First-principles data

monoclinic copper aluminium disulphide (C2)
functional: PBEsol
remark: doubtful
orientation-averaged linear thermal expansion coefficient αL(300 K): 1.138 ppm/K

cubic LaSe(100)/cubic AlAs(110)
functional: r²SCAN+rVV10
remark: this method failed a lab check: work of separation
work of separation per unit area: 0.91 J m⁻²

orthorhombic Er₃TlS (Pnma), (101) facet
functional: r2SCAN
γ_surf: 1.10 J m⁻²

monoclinic HgZn₃TeSe₃ (Pm)
functional: AM05
ΔHf: -0.48 eV per atom

Mg3Cr2Al18 (Fd-3m), (111) surface, ending in 3 Al over Mg3Cr
functional: r2SCAN
E_vac − EF: 4.22 eV

MnAu6CdAg (Cm)
functional: SOGGA
average DOS within approximately ±0.4 eV of the Fermi level: 0.309 states/eV per atom
spin polarization near the Fermi level: -9.63 %
largest atomic spin magnetic moment: 3.940 μ_B

cubic ZrAuIn (F4̄3m), for T = 300 K
functional: r2SCAN
percentage ratio of third-order to harmonic forces under classical thermal sampling: 15
percentage contribution of four-phonon processes to the scattering of heat-carrying phonons: 6
tunnelling contribution as a percentage of thermal conductivity: 0.00

hexagonal GdCu₂Zn₃ (P6/mmm)
functional: r2SCAN
mean atoms-in-molecules (AIM) basin volume for Gd: 18.1 Å3
mean atoms-in-molecules (AIM) basin volume for Cu: 14.9 Å3
mean atoms-in-molecules (AIM) basin volume for Zn: 15.7 Å3

monoclinic CsGaHP₃O₁₀ (C2)
functional: r2SCAN
electric field gradient (EFG) Vzz at cesium nuclei: 8.43 ×10²¹ V/m²
electric field gradient asymmetry η at the cesium nucleus: 0.37
Cs quadrupolar coupling constant CQ (absolute value): 0.699 MHz
highest Cs NQR frequency: 0.148 MHz
electric field gradient (EFG) Vzz at gallium nuclei: 2.55 ×10²¹ V/m²
electric field gradient asymmetry η at the gallium nucleus: 0.08

rhombohedral HfNb₂Au₆ (R3̄m)
functional: r2SCAN
incompressibility: 177 GPa

triclinic CrVO₃ (P1)
functional: r²SCAN+U
dE_g/dP: -7.6 meV/GPa
calculated ∂Eg/∂(ln V): 1.72 eV
calculated derivative of the smallest direct gap with respect to ln V: 1.71 eV
normalized volume derivative of the magnetic moment, (V/M)(dM/dV): 0.28
K: 228 GPa

orthorhombic Cs₂NaInBi₂ (Ibam)
functional: r²SCAN+rVV10
incompressibility: 17 GPa

trigonal Rb₃AcPu₂O₉ (P3̄m1)
functional: r²SCAN shifted to the HSE06 gap
calculated E_onset − Eg: 0.06 eV
energy at which direct absorption first reaches 10 per micrometre: 3.75 eV
absorption coefficient at 589 nm from direct transitions: 0.00 per μm
limiting efficiency of a 0.5-micrometre-thick solar cell based on the direct absorption spectrum: 7.7 %

YSnF7 (P21)
functional: r2SCAN
n-type DOS effective mass: 0.82 m0
effective DOS Nc (T = 300 K): 1.9e+19 per cm³
CB1–CB2 separation: 0.82 eV
effective mass (holes): 19 m0
mh* (DOS): 17 m0
effective density of states for holes at T = 300 K: 1.8e+21 per cm³

orthorhombic Mg₃Ir₃Ga₂ (Immm)
functional: r2SCAN
average volume per atom: 15.0 Å³ per atom

triclinic Ca₄TiN₄ (P1̄), Va_N, 2i site at (0.03, 0.29, 0.89)
functional: HSE06
remark: further charges may be stable
(3+/+) defect level above the top of the valence band: 0.85 eV
(3+/+) defect level below the bottom of the conduction band: 1.63 eV
(+/0) defect level above the top of the valence band: 2.39 eV
(+/0) defect level below the bottom of the conduction band: 0.09 eV

monoclinic La₆IrSe₃S₂ (C2/m)
functional: r²SCAN+rVV10
remark: metallic, and in good metals electrons carry most of the heat
ratio of bulk modulus to shear modulus: 2.11
longitudinal sound velocity: 4.27 km s⁻¹
transverse speed of sound: 2.30 km s⁻¹
vm: 2.57 km s⁻¹
Debye temperature: 254 K
minimal lattice thermal conductivity (k_min): 0.55 W m⁻¹ K⁻¹

Y2ZnAl2 (P4/mbm)
functional: r2SCAN
average volume per atom: 22.2 Å³ per atom

tetragonal CuSc₂ZrO (P4/mmm)
functional: HSE06
elastic constant C33: 284.5 GPa
elastic constant C44: 78.04 GPa
Poisson's ratio from the Hill-averaged bulk and shear moduli: 0.216
longitudinal sound speed in the polycrystalline material: 6.690 km s⁻¹
vt (polycrystal): 4.027 km s⁻¹
Debye temperature (elastic): 522.1 K

BiPt3O4 (Pm-3n)
functional: PBEsol
average volume per atom: 12.8 Å³ per atom

monoclinic Pb₂PaMoO₆ (C2/m)
functional: r²SCAN+U
n-type DOS effective mass: 0.41 m0
effective DOS Nc (T = 300 K): 6.6e+18 per cm³
energy offset of the next same-spin conduction band: 0.56 eV
effective mass (holes): 2.5 m0
mh* (DOS): 4.0 m0
effective density of states for holes at T = 300 K: 2e+20 per cm³

monoclinic LaYMo₂Si₂C (Cm)
functional: r2SCAN
electric field gradient (EFG) Vzz at lanthanum nuclei: -2.48 ×10²¹ V/m²
electric field gradient asymmetry η at the lanthanum nucleus: 0.07
La quadrupolar coupling constant CQ (absolute value): 12.3 MHz
highest La NQR frequency: 2.64 MHz
electric field gradient (EFG) Vzz at yttrium nuclei: 1.77 ×10²¹ V/m²
electric field gradient asymmetry η at the yttrium nucleus: 0.46

cubic Mg₃V₂Al₁₈ (Fd3̄m)
functional: r2SCAN
position of the reflectivity dip: 600 nm
dip reflectivity R_dip: 65 %

monoclinic C₂H₈MgN₂O₄S₂ (P2₁/c)
functional: r²SCAN+D3(BJ)
remark: doubtful
directionally averaged hole effective mass (harmonic mean): 3.220 m0

cubic elemental silicon (Ia3̄), uniaxially strained by +3% along [001]
functional: GFN1-xTB (tight binding)
lowest optical-branch frequency at the BZ center (negative for an imaginary mode): 140.3 cm-1

trigonal RbAg₃Cd(CN)₆ (P312)
functional: r2SCAN
remark: signs depend on the cell's orientation
piezoelectric tensor component e14: -0.04 C/m2
piezoelectric tensor component e22: 0.06 C/m2

tetragonal CaLaMg₂Ni (P4/mmm)
functional: r2SCAN
per-atom electron population of the occupied La(5d) states: 3.1
occupied La 5d band center relative to the Fermi level: -1.72 eV
per-atom electron population of the occupied La(4f) states: 0.2
occupied La 4f band center relative to the Fermi level: -1.54 eV
per-atom electron population of the occupied Ni(3d) states: 9.0
occupied Ni 3d band center relative to the Fermi level: -2.26 eV

alpha-anhydrous magnesium sulfate
functional: r2SCAN
per-atom electron population of the occupied S(3p) states: 1.2
S 3p-band center vs. VBM (occupied states): -6.34 eV
per-atom electron population of the occupied O(2p) states: 5.0
O 2p-band center vs. VBM (occupied states): -3.04 eV

Sc2O3, N migration by the vacancy mechanism, bixbyite, on O's site, paired with a vacancy of O, charge +1
functional: RPA+ on r²SCAN's orbitals
remark: this method missed its lab check
ΔEm for three-dimensional migration: 1.68 eV

tetragonal In₂AlAs₃ (I4̄m2), Va_As, 2c site at fractional coordinates (0, 0.5, 0.25), growth optimized for forming this defect
functional: r²SCAN+rVV10 with HSE06 band edges
remark: further charges may be stable
E_form (EF at midgap): 1.93 eV

Ti2Fe2CoRhGa2 (P-4m2)
functional: r2SCAN
average volume per atom: 12.5 Å³ per atom

tetragonal VMn₄Al₃ (P4/mmm)
functional: r2SCAN
3d-projected local density of states at the Fermi level per eV per vanadium atom: 0.31
3d-projected local density of states at the Fermi level per eV per manganese atom: 0.52
3p-projected local density of states at the Fermi level per eV per aluminum atom: 0.19